DFT results

1. monoclinic CuAl(112̄) on tetragonal HfO₂(100): r²SCAN+rVV10 (remark: this method failed a lab check: work of separation) work of separation 1.56 J/m²
2. tetragonal In(101) on cubic Ti₃AlN(100), fit 3: r²SCAN+rVV10 work of separation 2.05 J/m², shortest distance across 2.89 Å, contact potential -0.158 eV
3. rhombohedral NaInSe₂(101̄4) on cubic GaAs(110): r²SCAN+rVV10 work of separation 0.563 J/m², shortest distance across 2.58 Å, interface dipole -1.13 eV
4. tetragonal ZrSiSe(001) on tetragonal AgYTe₂(001): r²SCAN+rVV10 (remark: this method failed a lab check: work of separation) work of separation 0.418 J/m²
5. monoclinic Li₃TaO₄(001) on tetragonal TmOI(001): r²SCAN+rVV10 work of separation 0.26 J/m², shortest distance across 3.40 Å, interface dipole 0.25 eV
6. Fm-3m KF(100) on P4/mbm RbAlF4(001): r²SCAN+rVV10 work of separation 0.236 J/m², shortest distance across 2.74 Å, interface dipole 0.482 eV
7. orthorhombic Hf₃AlN(021) on TaN(101̄0) (P6̄m2): r²SCAN+rVV10 work of separation 3.99 J/m², shortest distance across 1.91 Å, contact potential -1.20 eV
8. tetragonal BaSe₃(100) on orthorhombic GeS(100): r²SCAN+rVV10 work of separation 0.339 J/m², shortest distance across 2.94 Å, interface dipole -0.226 eV
9. hexagonal WB₂(0001) on cubic CdTe(110): r²SCAN+rVV10 (remark: this method failed a lab check: work of separation) work of separation 2.00 J/m²
10. cubic Li(111) on tetragonal MoO₂(101), fit 3: r²SCAN+rVV10 work of separation 3.07 J/m², shortest distance across 1.82 Å
11. cubic Si(110) on SiC(110) (F4̄3m): r²SCAN+rVV10 work of separation 3.45 J/m², shortest distance across 1.88 Å, interface dipole 0.14 eV
12. tetragonal SrGa₄(112) on orthorhombic PtGe₂(101): r²SCAN+rVV10 work of separation 1.99 J/m², shortest distance across 2.49 Å
13. cubic ScAl₃(110) on tetragonal CuGaS₂(101): r²SCAN+rVV10 (remark: this method failed a lab check: work of separation) work of separation 1.71 J/m²
14. rhombohedral LaCuO₂(011̄2) on cubic InP(100): r²SCAN+rVV10 work of separation 0.90 J/m², shortest distance across 2.20 Å, interface dipole -1.22 eV
15. P21/c Ba2TiO4(10-1) on Fm-3m NdN(100): r²SCAN+rVV10 work of separation 1.12 J/m², shortest distance across 2.19 Å, interface dipole -0.48 eV
16. cubic Ag(110) on cubic GaN(110), fit 2: r²SCAN+rVV10 (remark: this method failed a lab check: work of separation) work of separation 1.26 J/m²